crystal & symmetry & theory & result \\
\hline
stillwellite-type strontium borophosphate & - & DFT (r2SCAN) & unit cell volume 278.4 Å³; number of atoms in the cell 24 \\
Ca₇Ag₂₄BeF₄₈ & Cm & DFT (r2SCAN) & unit cell volume (Z = 2) 2446 Å³; volume per atom 15.29 Å³ \\
InGa₂Bi₃ & I-4m2 & PET-OMAD-S (machine-learned potential) & unit cell volume (12 atoms) 404.3 Å³ \\
KNaBi₂Ti₄O₁₂ & Amm2 & DFT (r2SCAN) & unit cell volume 513.2 Å³; number of atoms in the cell 40; volume per atom 12.83 Å³ \\
InAlN₂ & R3m & WC & unit cell volume (hexagonal axes) 156.7 Å³; number of formula units Z 3 \\
rock-salt calcium polonide & - & DFT (r2SCAN) & unit cell volume (Z = 4) 279.6 Å³ \\
stannite Cu2ZnSiS4 & I-42m & DFT-PBEsol & unit cell volume (16 atoms) 282.7 Å³ \\
TaV₃Ru₄ & Im-3m & DFT (r2SCAN) & unit cell volume (Z = 2) 226.2 Å³ \\
Cu₂Pt₃ & P-3m1 & EAM (force field) & unit cell volume 69.39 Å³; number of atoms in the cell 5 \\
Pb₂ZrSnO₆ & I4mm & LAK & unit cell volume 291.1 Å³; number of atoms in the cell 20 \\
ReMn₂Ga & Fm-3m & AM05 & unit cell volume 192.3 Å³; number of formula units Z 4 \\
Sn₂S₃Se & Pmc2₁ & revPBE+D3(BJ) & unit cell volume 270.9 Å³; number of formula units Z 2 \\
Nb₆Si₅ & Ibam & DFT (r2SCAN) & unit cell volume (44 atoms) 691.2 Å³; volume per atom 15.71 Å³ \\
RbBa₃(N₃)Te₃ & P2/m & DFT (r2SCAN) & unit cell volume (30 atoms) 1030 Å³; volume per atom 34.32 Å³ \\
ThTiO4 & I41/amd & DFT (r2SCAN) & unit cell volume 357.8 Å³; number of atoms in the cell 24 \\
CaNi₃Al₂ & P6/mmm & MACE-MPA-0 (machine-learned potential) & unit cell volume (6 atoms) 92.00 Å³ \\